First-principles data

At the DFT-HSE06 level, scheelite RuCsO₄ shows a calculated minimum direct band gap of 1.64 eV. According to r2SCAN+rVV10, C14H14N2 in P-1 has a mean C Bader volume of 10.8 Å3, a mean H Bader volume of 6.5 Å3 and a mean N Bader volume of 13.4 Å3. According to r2SCAN+rVV10, RbMnBi in P4/nmm has a mean Bader effective charge QB of Rb of 0.71 e, a mean Bader effective charge QB of Mn of 0.64 e and a mean Bader effective charge QB of Bi of -1.34 e. At the DFT-r2SCAN level, Cr₄ZrSc in I-4m2 shows an interband ε2 at 3 eV of 16 and an interband ε2 at 5 eV of 8.8.